DFT results

With PBE, we obtain for Lu3Ni6Si2 (Im-3m) a net magnetic moment of 0.00 μB/formula unit.
With PBEsol, we obtain for TiV2NbO8 (Pmmm) (remark: another spin order may be lower) a total spin moment of 2.74 μB/formula unit.
With r2SCAN, we obtain for CsCl-type DyAl (remark: other calculations of this phase find no net moment) a net moment of 4.8 μB/formula unit.
With r2SCAN+D4, we obtain for GaGeI5 (P-1) a magnetic moment per formula unit of 0.00 μB.
Calculations on cubic perovskite potassium trifluoromanganate (Pm-3m) with r2SCAN (remark: other calculations of this phase find no net moment) yield a total spin moment of 5.0 μB per formula unit.
Calculations on lithium alanate (P21/c) with r2SCAN yield a total magnetic moment of 0.00 μB per formula unit.
With PBE, we obtain for VIrSn (P21/c) a total spin moment of 0.00 μB/formula unit.
With HSE06, we obtain for zinc-blende BeSe (F-43m) a magnetic moment of 0.00 μB/formula unit.